Computed values

r²SCAN + SOC gives electrons in LaZnSbO (space group P4/nmm) (remark: The undoped crystal's own electrons and holes change the coefficient by 10 μV/K or more up to 10¹⁹ per cm³ at 300 K, up to 10¹⁹ at 600 K and up to 10²⁰ at 900 K, and the second set's often at heavier doping and lower temperature too. Those values hang on the gap, and on giving electrons and holes the same relaxation time. r2SCAN can close a real gap. HSE06 gives these bands a gap of 0.36 eV) a maximum power factor per unit relaxation time (PF/τ) for Seebeck magnitudes ≥ 100 μV/K at 600 K of 7.8 ×10¹⁰ W/(m K² s).
r²SCAN + SOC gives holes in HfZr2Pt4Sb4 (space group I-42m) (remark: The undoped crystal's own electrons and holes change the coefficient by 10 μV/K or more up to 10¹⁸ per cm³ at 900 K, and the second set's often at heavier doping and lower temperature too. Those values hang on the gap, and on giving electrons and holes the same relaxation time. HSE06 gives these bands a gap of 1.15 eV) a peak τ-scaled power factor σS²/τ at 300 K of 14 ×10¹⁰ W/(m K² s), a peak τ-scaled power factor σS²/τ at 600 K of 34 ×10¹⁰ W/(m K² s) and a peak τ-scaled power factor σS²/τ at 900 K of 47 ×10¹⁰ W/(m K² s).
HSE06 + SOC predicts that n-type conduction in ordered Sn0.875Ge0.125O2 (space group Immm) has a peak τ-scaled power factor σS²/τ at 300 K of 2.0 ×10¹⁰ W/(m K² s), a peak τ-scaled power factor σS²/τ at 600 K of 5.6 ×10¹⁰ W/(m K² s) and a peak τ-scaled power factor σS²/τ at 900 K of 10 ×10¹⁰ W/(m K² s).
r²SCAN + SOC predicts that p-type transport in Mo2Ta2O11 (space group R-3m) has a peak τ-scaled power factor σS²/τ at 300 K of 29 ×10¹⁰ W/(m K² s), a peak τ-scaled power factor σS²/τ at 600 K of 35 ×10¹⁰ W/(m K² s) and a peak τ-scaled power factor σS²/τ at 900 K of 35 ×10¹⁰ W/(m K² s).